Calculated properties

| Formula | Symmetry | Functional | Result |
|---|---|---|---|
| Zn3Cd | No. 25 | MACE-MPA-0 (machine-learned potential) | unit cell volume 68.11 Å³; number of formula units Z 1; volume per atom 17.03 Å³ |
| ReBaO3 | No. 194 | DFT-PBEsol | unit cell volume (10 atoms) 147.4 Å³; volume per atom 14.74 Å³ |
| MnGe2O6 | No. 136 | DFT-r2SCAN | unit cell volume (18 atoms) 167.2 Å³ |
| CaSrF2I2 | R-3m | PBE+D3 | unit cell volume (hexagonal axes) 515.5 Å³; number of formula units Z 3; volume per atom 28.64 Å³ |